First-principles data

Fm-3m TaN(100) on P41212 SiO2(001) by r2SCAN+rVV10 -> shortest distance across 1.75 Å
Pnma BaI2(100) with a Fm-3m TiC(100) overlayer by r2SCAN+rVV10 -> shortest distance across 3.05 Å, interface dipole 0.09 eV
Fm-3m Pd(100) on F-43m CdSe(100) by r2SCAN+rVV10 -> shortest distance across 2.39 Å, interface dipole -1.06 eV
P-3m1 CaCd2Sb2(10-11) with an I4/m Ti5Te4(110) overlayer by r2SCAN+rVV10 -> shortest distance across 3.02 Å, interface dipole 0.01 eV
C2/m Al2O3(100) with a P-6m2 TaN(10-10) overlayer by r2SCAN+rVV10 -> shortest distance across 1.94 Å, interface dipole 0.753 eV
R-3m KNdTe2(10-14) with a Fm-3m Rh(111) overlayer, coincidence cell 3 by r2SCAN+rVV10 -> shortest distance across 2.63 Å, interface dipole 1.55 eV
I4/mmm Bi2O2Te(112) with a Pnma PtSi(011) overlayer by r2SCAN+rVV10 -> shortest distance across 1.65 Å
I41/amd Mo2N(101) on P-3m1 La2O3(0001) by r2SCAN+rVV10 -> shortest distance across 2.03 Å, interface dipole 0.88 eV
P63/mmc LiO(11-20) with a Fm-3m Ag(111) overlayer, coincidence cell 3 by r2SCAN+rVV10 -> shortest distance across 2.45 Å, interface dipole 1.24 eV
Fd-3m TiW(110) [bcc (110)] on F-43m ZnS(110) by r2SCAN+rVV10 -> shortest distance across 2.41 Å, interface dipole 0.46 eV
P63/mmc WSe2(0001) with a C2/c Pd5B2(100) overlayer by r2SCAN+rVV10 -> shortest distance across 2.51 Å, interface dipole 0.473 eV
Fm-3m Ir(111) on P-6m2 InSe(0001) by r2SCAN+rVV10 -> shortest distance across 2.55 Å, interface dipole 0.97 eV
P6/mmm ThIr5(0001) on F-43m AlSb(111)B by r2SCAN+rVV10 -> shortest distance across 2.50 Å, interface dipole 0.305 eV
Cmcm TaB(010) on P4mm BaTiO3(100) by r2SCAN+rVV10 -> shortest distance across 2.03 Å, interface dipole 0.256 eV
P3121 AlPO4(0001) with a R-3c AlF3(10-11) overlayer, coincidence cell 2 by r2SCAN+rVV10 -> shortest distance across 1.72 Å
I-42d SiO2(001) with an I4/m Nb5Se4(110) overlayer by r2SCAN+rVV10 -> shortest distance across 1.99 Å, interface dipole -2.43 eV
I-42m Zr3GeO8(001) with an Im-3m Nb(100) overlayer by r2SCAN+rVV10 -> shortest distance across 2.04 Å, interface dipole -0.31 eV
I41/amd BaCu2O2(001) with a Fddd TiSi2(001) overlayer by r2SCAN+rVV10 -> shortest distance across 1.86 Å, interface dipole 2.19 eV
Pmc21 AlGaN2(100) [wurtzite (11-20)] with a Cmcm Pd3S(001) overlayer by r2SCAN+rVV10 -> shortest distance across 2.14 Å
P6/mmm YSi2(11-20) on C2/c BeP2(110) by r2SCAN+rVV10 -> shortest distance across 2.30 Å, interface dipole -1.46 eV
I-42d CaGeN2(001) with an Im-3m Fe(100) overlayer by r2SCAN+rVV10 -> shortest distance across 1.96 Å, interface dipole 1.02 eV
Fm-3m SrTe(100) with a P63/mmc Hf2S(10-12) overlayer by r2SCAN+rVV10 -> shortest distance across 3.02 Å, interface dipole 1.48 eV
R-3m LaCuO2(11-20) with a P63/mmc AuSn(10-10) overlayer by r2SCAN+rVV10 -> shortest distance across 2.16 Å, interface dipole 1.45 eV
F-43m ZnTe(110) with a P-6m2 TaN(10-10) overlayer by r2SCAN+rVV10 -> shortest distance across 2.07 Å, interface dipole 0.342 eV